First-principles data

We ran CHGNet 0.3.0 (machine-learned potential) on ordered InTe0.5S0.5 [Ama2, #40] and found that its cell volume V is 1074 Å³ and its number of atoms in the cell is 32.

When tungsten phosphide (WP) [P-6m2, #187] is calculated with DFT (PBEsol), the cell volume V (Z = 1) is 28.51 Å³ and the volume per atom is 14.25 Å³.

We ran DFT (r2SCAN) on Cs2Na2TiTe4 [C222, #21] and found that its cell volume V (Z = 2) is 779.1 Å³.

When Ge7Sn [P-43m, #215] is calculated with MACE-MPA-0 (machine-learned potential), the cell volume V is 197.5 Å³, the number of formula units Z is 1 and the volume per atom is 24.68 Å³.

When Sc2NbSi2 [P4/mbm, #127] is calculated with SevenNet-l3i5 (machine-learned potential), the cell volume V (10 atoms) is 182.7 Å³.

We ran PET-OMat-S (machine-learned potential) on Zr5NbC6 [C2/m, #12] and found that its cell volume V (Z = 2) is 305.7 Å³.

We ran DFT (PBEsol) on YTiAu6 [P1] and found that its cell volume V is 142.4 Å³ and its number of atoms in the cell is 8.

We ran DFT (PBEsol) on Hf6C5 [C2/m, #12] and found that its cell volume V is 293.8 Å³, its number of formula units Z is 2 and its volume per atom is 13.36 Å³.

When NbPt2 [Immm, #71] is calculated with DFT (PBEsol), the cell volume V (6 atoms) is 93.25 Å³ and the volume per atom is 15.54 Å³.

When CsSrH2F [P4/mmm, #123] is calculated with r²SCAN+D3(BJ), the cell volume V (5 atoms) is 110.1 Å³ and the volume per atom is 22.01 Å³.

When BaPaNbO6 [P-31c, #163] is calculated with DFT (r2SCAN), the cell volume V is 308.5 Å³, the number of atoms in the cell is 18 and the volume per atom is 17.14 Å³.

When C14H14N4O6 [P-1, #2] is calculated with PET-OMat-S+D3(BJ) (machine-learned potential), the cell volume V (38 atoms) is 334.7 Å³ and the volume per atom is 8.809 Å³.